Compound & Space group & Case & Theory & Result \\
\hline
BaCu2P4(001) slab & Fddd & half a plane of Ba termination above 2 P & r²SCAN & displacement of surface barium atoms away from the middle of the slab -0.41 angstrom \\
Rb4K2Fe2O5 & C2/m & - & r2SCAN+U and HSE06 & εs 9.9 \\